Calculated properties

- monoclinic Ca₁₆PbSi₇O₃₂ in No. 6: PBE0 unit cell volume (Z = 1) 787.4 Å³
- tetragonal Y₄CGa₂ in No. 139: hybrid DFT (HSE06) conventional cell volume 337.2 Å³, number of formula units Z 2